| Crystal | Space group | Functional | Result |
|---|---|---|---|
| CaMg2 | P63/mmc | r2SCAN | ħΩ_p 4.2 eV; square root of the mean-square Fermi velocity 0.60 ×10⁶ m/s; Allen–Dynes logarithmically averaged phonon energy 18 meV; coupling-weighted RMS phonon energy 20 meV; Eliashberg function moment 2∫ω α²F(ω) dω 87 meV²; phonon energy ħω where cumulative λ(ω) reaches λ/2 20 meV |
| TiP2 | No. 62 | r2SCAN | ħΩ_p 2.2 eV; square root of the mean-square Fermi velocity 0.37 ×10⁶ m/s; spin-summed density of states at the Fermi energy 0.19 per eV per atom; electron-phonon interaction constant λel-ph 0.23; transport EPC parameter 0.24; λtr-weighted median phonon energy 32 meV |
| SmPd2Al3 | No. 191 | r2SCAN | ħΩ_p 5.5 eV; square root of the mean-square Fermi velocity 0.72 ×10⁶ m/s; spin-summed density of states at the Fermi energy 0.39 per eV per atom; electron-phonon interaction constant λel-ph 0.42; transport EPC parameter 0.42; λtr-weighted median phonon energy 14 meV |
| Ba3Ga4Si2 | C2/m | r2SCAN | ħΩ_p 2.4 eV; square root of the mean-square Fermi velocity 0.37 ×10⁶ m/s; spin-summed density of states at the Fermi energy 0.46 per eV per atom; electron-phonon interaction constant λel-ph 0.67; transport EPC parameter 0.71; λtr-weighted median phonon energy 9.2 meV |
| Na3AuIn2 | No. 227 | r2SCAN | ħΩ_p 2.7 eV; square root of the mean-square Fermi velocity 0.39 ×10⁶ m/s; spin-summed density of states at the Fermi energy 0.46 per eV per atom; electron-phonon interaction constant λel-ph 0.50; transport EPC parameter 0.49; λtr-weighted median phonon energy 9.2 meV |
| Sc2InS | No. 160 | r2SCAN | ħΩ_p 3.5 eV; square root of the mean-square Fermi velocity 0.46 ×10⁶ m/s; spin-summed density of states at the Fermi energy 0.46 per eV per atom; electron-phonon interaction constant λel-ph 0.31; transport EPC parameter 0.37; λtr-weighted median phonon energy 9.2 meV |